Simulation summary

Crystal & Space group & Functional & Result \\
\hline
ScB6As7 & R3 & GFN1-xTB (tight binding) & cell volume (hexagonal axes) 562.2 Å³; number of atoms in the cell 42 \\
CrThP2O8 & P-1, no. 2 & r2SCAN+U & volume of the conventional unit cell 276.7 Å³; number of atoms in the cell 24; volume per atom 11.53 Å³ \\
In2TeS4 & Pnna & r2SCAN+rVV10 & cell volume V 874.2 Å³; number of formula units Z 4; volume per atom 31.22 Å³ \\
MgLu2S4 (magnesium lutetium sulfide) & Fd-3m, no. 227 & GGA-PBEsol & cell volume (Z = 8) 1281 Å³ \\
Co3NiCu3 & Imm2 & r²SCAN & unit-cell volume (Z = 2) 154.5 Å³ \\
Ga3AlP4 (gallium aluminum phosphide) & Cm, no. 8 & GFN1-xTB (tight binding) & unit cell volume 355.3 Å³; number of formula units Z 2 \\
HfZrO4 & R-3m & MACE-MPA-0 (machine-learned potential) & volume of the conventional unit cell (hexagonal axes, 18 atoms) 200.9 Å³; volume per atom 11.16 Å³ \\
Co4GeSi3 & R3 & GFN1-xTB (tight binding) & volume of the unit cell (hexagonal axes) 278.2 Å³; number of atoms in the cell 24 \\
SrIrRhB2 (strontium iridium rhodium boride) & I-4m2, no. 119 & MACE-MPA-0 (machine-learned potential) & unit cell volume 166.3 Å³; number of formula units Z 2 \\
Sr2Pt2Al3 & C2/m & PET-MAD-S 1.6 (machine-learned potential) & conventional cell volume (14 atoms) 312.5 Å³; volume per atom 22.32 Å³ \\
Y3ScRu6Ni2 & R3m & GGA-PBEsol & unit-cell volume (hexagonal axes) 585.1 Å³; number of formula units Z 3 \\
Sn2Ge3Si3 & Pm, no. 6 & r2SCAN+SOC & volume of the conventional unit cell 195.2 Å³; number of formula units Z 1; volume per atom 24.40 Å³ \\